Simulation summary

Task: estimate the r²SCAN result for V2W6Mo (P-3m1).
Answer: E_hull 22 meV/atom, atomisation energy per atom 7.04 eV per atom, Fermi-level density of states 0.40 per eV per atom, bare Sommerfeld coefficient 8.55 mJ/(mol K²), D_calc 15.68 g/cm³ and energy of formation including the spin-orbit interaction -0.057 eV per atom

Task: estimate the r²SCAN result for Ni3Pd3Se8 (R-3m).
Answer: E_hull 32 meV/atom, atomisation energy per atom 3.65 eV per atom, Fermi-level density of states 0.54 per eV per atom, bare Sommerfeld coefficient 17.6 mJ/(mol K²) and D_calc 6.97 g/cm³

Task: estimate the r²SCAN result for La3YPd12 (P4/mmm).
Answer: E_hull 1 meV/atom, atomisation energy per atom 4.90 eV per atom, Fermi-level density of states 0.24 per eV per atom, bare Sommerfeld coefficient 9.0 mJ/(mol K²) and D_calc 10.17 g/cm³

Q: What does r²SCAN give for LuFe4B (P6/mmm)?
A: The E_hull is 34 meV/atom, the atomisation energy per atom is 5.05 eV per atom, the Fermi-level density of states is 0.36 per eV per atom, the bare Sommerfeld coefficient is 5.10 mJ/(mol K²) and the D_calc is 8.89 g/cm³.

Task: estimate the r²SCAN result for Sr3Pt7In2 (R-3m).
Answer: E_hull 37 meV/atom, atomisation energy per atom 4.99 eV per atom, Fermi-level density of states 0.47 per eV per atom, bare Sommerfeld coefficient 13.3 mJ/(mol K²), D_calc 12.58 g/cm³ and energy of formation including the spin-orbit interaction -0.794 eV per atom

Task: estimate the r2SCAN+U result for Rb2Cr3MoF12 (C2/m).
Answer: E_hull 64 meV/atom, Fermi-level density of states 0.05 per eV per atom, bare Sommerfeld coefficient 2.2 mJ/(mol K²) and D_calc 3.72 g/cm³

Task: estimate the r²SCAN result for Sr3Pd8Zn (R3m).
Answer: E_hull 90 meV/atom, atomisation energy per atom 3.83 eV per atom, Fermi-level density of states 0.66 per eV per atom, bare Sommerfeld coefficient 18.6 mJ/(mol K²) and D_calc 8.42 g/cm³

Task: estimate the r²SCAN result for Ni7Sn2GeAs2 (I4/mmm).
Answer: E_hull 70 meV/atom, atomisation energy per atom 4.26 eV per atom, Fermi-level density of states 0.30 per eV per atom, bare Sommerfeld coefficient 8.4 mJ/(mol K²), D_calc 7.98 g/cm³ and energy of formation including the spin-orbit interaction -0.200 eV per atom

Task: estimate the r2SCAN+rVV10 result for Cs5PtAs2 (P63/mmc).
Answer: E_hull 0.0 meV/atom, atomisation energy per atom 2.52 eV per atom, Fermi-level density of states 0.58 per eV per atom, bare Sommerfeld coefficient 10.96 mJ/(mol K²), D_calc 5.18 g/cm³ and energy of formation including the spin-orbit interaction -0.502 eV per atom

Q: What does r²SCAN give for MgMnRh14 (P4/mmm)?
A: The E_hull is 31 meV/atom, the atomisation energy per atom is 5.18 eV per atom, the Fermi-level density of states is 1.09 per eV per atom, the bare Sommerfeld coefficient is 41.0 mJ/(mol K²) and the D_calc is 11.4 g/cm³.

Q: What does r²SCAN give for Nb5Mn (P4/mmm)?
A: The E_hull is 50 meV/atom, the atomisation energy per atom is 5.86 eV per atom, the Fermi-level density of states is 1.17 per eV per atom, the bare Sommerfeld coefficient is 16.56 mJ/(mol K²) and the D_calc is 8.35 g/cm³.

Task: estimate the r²SCAN result for ScPd2In4 (P4/mmm).
Answer: E_hull 19 meV/atom, atomisation energy per atom 3.69 eV per atom, Fermi-level density of states 0.37 per eV per atom, bare Sommerfeld coefficient 6.09 mJ/(mol K²) and D_calc 8.33 g/cm³

Q: What does r²SCAN give for La4AlGe (F-43m)?
A: The E_hull is 100 meV/atom, the atomisation energy per atom is 4.31 eV per atom, the Fermi-level density of states is 0.91 per eV per atom, the bare Sommerfeld coefficient is 12.84 mJ/(mol K²) and the D_calc is 5.73 g/cm³.

Q: What does r²SCAN give for Ag3IF3 (C2/m)?
A: The E_hull is 39 meV/atom, the atomisation energy per atom is 2.79 eV per atom, the Fermi-level density of states is 0.70 per eV per atom, the bare Sommerfeld coefficient is 11.48 mJ/(mol K²), the D_calc is 6.32 g/cm³ and the energy of formation including the spin-orbit interaction is -0.999 eV per atom.

Q: What does r²SCAN give for YPt3Sn (I4mm)?
A: The E_hull is 118 meV/atom, the atomisation energy per atom is 5.74 eV per atom, the Fermi-level density of states is 0.47 per eV per atom, the bare Sommerfeld coefficient is 5.55 mJ/(mol K²), the D_calc is 13.04 g/cm³ and the energy of formation including the spin-orbit interaction is -0.827 eV per atom.

Q: What does r²SCAN give for W3Al4Ge2 (C2)?
A: The E_hull is 39 meV/atom, the atomisation energy per atom is 5.20 eV per atom, the Fermi-level density of states is 0.28 per eV per atom, the bare Sommerfeld coefficient is 5.85 mJ/(mol K²), the D_calc is 9.90 g/cm³ and the energy of formation including the spin-orbit interaction is -0.072 eV per atom.

Q: What does r²SCAN give for V5Pd4Pt (P4/mmm)?
A: The E_hull is 81 meV/atom, the atomisation energy per atom is 4.85 eV per atom, the Fermi-level density of states is 1.00 per eV per atom, the bare Sommerfeld coefficient is 23.6 mJ/(mol K²), the D_calc is 10.21 g/cm³ and the energy of formation including the spin-orbit interaction is -0.302 eV per atom.

Q: What does r²SCAN give for YMgCo (C2/m)?
A: The E_hull is 70 meV/atom, the atomisation energy per atom is 3.57 eV per atom, the Fermi-level density of states is 0.59 per eV per atom, the bare Sommerfeld coefficient is 4.17 mJ/(mol K²) and the D_calc is 4.37 g/cm³.

Q: What does r²SCAN give for CuAu8In2 (C2/m)?
A: The E_hull is 21 meV/atom, the atomisation energy per atom is 3.37 eV per atom, the Fermi-level density of states is 0.27 per eV per atom, the bare Sommerfeld coefficient is 7.0 mJ/(mol K²), the D_calc is 15.85 g/cm³ and the energy of formation including the spin-orbit interaction is -0.095 eV per atom.

Task: estimate the r²SCAN result for La3Cu2Ag (P4/mmm).
Answer: E_hull 39 meV/atom, atomisation energy per atom 3.90 eV per atom, Fermi-level density of states 0.74 per eV per atom, bare Sommerfeld coefficient 10.44 mJ/(mol K²) and D_calc 7.10 g/cm³

Q: What does r²SCAN give for CaIn(BO3)2 (R-3)?
A: The E_hull is 107 meV/atom, the atomisation energy per atom is 5.81 eV per atom, the Fermi-level density of states is 0.27 per eV per atom, the bare Sommerfeld coefficient is 6.3 mJ/(mol K²) and the D_calc is 3.92 g/cm³.

Task: estimate the r2SCAN+rVV10 result for AuVTe4 (C2/m).
Answer: E_hull 72 meV/atom, atomisation energy per atom 3.36 eV per atom, Fermi-level density of states 0.25 per eV per atom, bare Sommerfeld coefficient 3.48 mJ/(mol K²), D_calc 7.81 g/cm³ and energy of formation including the spin-orbit interaction -0.231 eV per atom

Q: What does r²SCAN give for Nb2Pd3 (I4/mmm)?
A: The E_hull is 76 meV/atom, the atomisation energy per atom is 5.35 eV per atom, the Fermi-level density of states is 0.62 per eV per atom, the bare Sommerfeld coefficient is 7.30 mJ/(mol K²) and the D_calc is 10.56 g/cm³.

Q: What does r²SCAN give for HfFeAl3 (Pnma)?
A: The E_hull is 151 meV/atom, the atomisation energy per atom is 4.63 eV per atom, the Fermi-level density of states is 0.41 per eV per atom, the bare Sommerfeld coefficient is 4.90 mJ/(mol K²), the D_calc is 6.50 g/cm³ and the energy of formation including the spin-orbit interaction is -0.272 eV per atom.

Task: estimate the r²SCAN result for Ba3Ga2Si4 (C2/m).
Answer: E_hull 10 meV/atom, atomisation energy per atom 3.90 eV per atom, Fermi-level density of states 0.38 per eV per atom, bare Sommerfeld coefficient 8.10 mJ/(mol K²) and D_calc 4.69 g/cm³

Q: What does r²SCAN give for AgSn2GeSe4 (P2/m)?
A: The E_hull is 59 meV/atom, the atomisation energy per atom is 3.21 eV per atom, the Fermi-level density of states is 0.29 per eV per atom, the bare Sommerfeld coefficient is 5.44 mJ/(mol K²), the D_calc is 6.39 g/cm³ and the energy of formation including the spin-orbit interaction is -0.285 eV per atom.

Q: What does r2SCAN+rVV10 give for Ag2MgInTe4 (I-4)?
A: The E_hull is 77 meV/atom, the atomisation energy per atom is 2.97 eV per atom, the Fermi-level density of states is 0.59 per eV per atom, the bare Sommerfeld coefficient is 11.12 mJ/(mol K²), the D_calc is 5.50 g/cm³ and the energy of formation including the spin-orbit interaction is -0.365 eV per atom.

Q: What does r²SCAN give for Nb2NiZn3 (P63/mmc)?
A: The E_hull is 35 meV/atom, the atomisation energy per atom is 3.86 eV per atom, the Fermi-level density of states is 0.67 per eV per atom, the bare Sommerfeld coefficient is 9.42 mJ/(mol K²) and the D_calc is 8.59 g/cm³.

Task: estimate the r²SCAN result for Y5Ag2Si2 (Cmce).
Answer: E_hull 56 meV/atom, atomisation energy per atom 4.50 eV per atom, Fermi-level density of states 0.72 per eV per atom, bare Sommerfeld coefficient 15.39 mJ/(mol K²) and D_calc 5.39 g/cm³

Q: What does r²SCAN give for La3Rh4Si2 (C2/m)?
A: The E_hull is 68 meV/atom, the atomisation energy per atom is 5.71 eV per atom, the Fermi-level density of states is 0.48 per eV per atom, the bare Sommerfeld coefficient is 10.26 mJ/(mol K²) and the D_calc is 7.71 g/cm³.

Task: estimate the r²SCAN result for YRh3Sn2 (P6/mmm).
Answer: E_hull 89 meV/atom, atomisation energy per atom 5.13 eV per atom, Fermi-level density of states 0.38 per eV per atom, bare Sommerfeld coefficient 5.34 mJ/(mol K²), D_calc 9.09 g/cm³ and energy of formation including the spin-orbit interaction -0.631 eV per atom

Q: What does r²SCAN give for Ag2InSn (P4/mmm)?
A: The E_hull is 134 meV/atom, the atomisation energy per atom is 2.76 eV per atom, the Fermi-level density of states is 0.32 per eV per atom, the bare Sommerfeld coefficient is 3.00 mJ/(mol K²), the D_calc is 8.85 g/cm³ and the energy of formation including the spin-orbit interaction is 0.093 eV per atom.